DFT results

Q: What does r2SCAN give for orthorhombic Mo₂C?
A: The electrical resistivity due to phonon scattering at 300 K in the direction of highest conductivity (r²SCAN plus any spin-orbit coupling correction) is 30.52 micro-ohm cm.

Q: What does PBEsol give for Cs₂HfF₆ (Fm3̄m)?
A: The modulus of rigidity (Hill average) is 5.24 GPa, the Young's modulus (Voigt–Reuss–Hill average) is 14.02 GPa, the C11 is 21.69 GPa, the C12 is 10.58 GPa and the C44 is 5.05 GPa.

Q: What does r2SCAN+rVV10 with HSE06 band edges give for the V_Te defect in BiSb₇Te₁₂ (C2/m) (site 8j at 0.03 0.38 0.35) (remark: further charges may be stable)?
A: The zero-phonon transition energy for hole capture by the q = +1 defect is 0.29 eV, the lattice relaxation energy for hole capture by the +1 charge state is 0.16 eV, the average phonon energy ⟨ħω⟩ for hole trapping at a defect of charge +1 is 12 meV, the lower bound on the Huang–Rhys factor S for hole capture in charge state +1 is 14.0 and the classical barrier height Eb for nonradiative h⁺ capture at q = +1 is 0.03 eV.

Q: What does r2SCAN+rVV10 give for β-FeSe (P4/nmm)?
A: The Fe 3d orbital occupancy per atom is 6.5, the occupied Fe 3d band centre relative to the VBM is -3.13 eV, the Se 4p orbital occupancy per atom is 4.7 and the occupied Se 4p band centre relative to the VBM is -3.84 eV.